With an optimally tuned hybrid (PBE-based), we obtain for monazite-type CaO₄S a calculated difference between the minimum direct gap and the fundamental gap with the optimally tuned hybrid functional of 0.00 eV, a tuned short-range Fock exchange fraction α of 36.1 % and a position variance ⟨r²⟩ − ⟨r⟩² of the tuning Wannier function of 1.68 Å².